Computed values

monoclinic Sr3Ir4Zn2 (space group C2/m, monoclinic) | r2SCAN | magnetic ordering temperature in the mean-field approximation: 191 K | Curie-Weiss temperature θCW: 191 K
orthorhombic CaTi2O4 (space group Cmcm, orthorhombic) | r2SCAN | magnetic ordering temperature in the mean-field approximation: 411 K | Curie-Weiss temperature θCW: -293 K | magnon bandwidth W: 309 meV | maximum magnon velocity v_max: 98 km s⁻¹ | magnon velocity (minimum): 15 km s⁻¹
tetragonal TiNbPt2 (space group P4/mmm, tetragonal) | r2SCAN | magnetic ordering temperature in the mean-field approximation: 353 K | Curie-Weiss temperature θCW: 353 K | magnon bandwidth W: 694 meV
orthorhombic Rb2AgCrS4 (space group Fddd, orthorhombic) | r²SCAN+rVV10 | magnetic ordering temperature in the mean-field approximation: 26 K | Curie-Weiss temperature θCW: 22 K
cubic Ba2SnRuO6 (space group Fm-3m, cubic) | r2SCAN | magnetic ordering temperature in the mean-field approximation: 36 K | magnon bandwidth W: 29 meV | maximum magnon velocity v_max: 15 km s⁻¹
monoclinic Ba2Cu(BO3)2 (space group C2/m, monoclinic) | r²SCAN+U | magnetic ordering temperature in the mean-field approximation: 151 K | Curie-Weiss temperature θCW: -150 K | magnon bandwidth W: 78 meV | maximum magnon velocity v_max: 60 km s⁻¹
tetragonal SrNi2V2O8 (space group I41cd, tetragonal) | r²SCAN+U | magnetic ordering temperature in the mean-field approximation: 64 K | Curie-Weiss temperature θCW: -52 K | magnon bandwidth W: 17 meV | maximum magnon velocity v_max: 4.6 km s⁻¹ | magnon velocity (minimum): 0.71 km s⁻¹
Ti3Fe2Al3 (space group P-62m) | r2SCAN | magnetic ordering temperature in the mean-field approximation: 622 K | Curie-Weiss temperature θCW: 622 K | magnon bandwidth W: 290 meV
monoclinic MgCr3O9 (space group Cc, monoclinic) | r²SCAN+U | magnetic ordering temperature in the mean-field approximation: 175 K | Curie-Weiss temperature θCW: -128 K | magnon bandwidth W: 55 meV | maximum magnon velocity v_max: 16 km s⁻¹ | magnon velocity (minimum): 3.6 km s⁻¹
monoclinic NaMn3Br8 (space group C2/m, monoclinic) | r2SCAN | magnetic ordering temperature in the mean-field approximation: 99 K | magnon bandwidth W: 24 meV
monoclinic Ag2NiRhF8 (space group P2/m, monoclinic) | r2SCAN | magnetic ordering temperature in the mean-field approximation: 102 K | Curie-Weiss temperature θCW: 102 K | magnon bandwidth W: 88 meV
orthorhombic Cs2MnTe2 (space group Ibam, orthorhombic) | r2SCAN | magnetic ordering temperature in the mean-field approximation: 382 K | Curie-Weiss temperature θCW: -400 K | magnon bandwidth W: 39 meV | maximum magnon velocity v_max: 21 km s⁻¹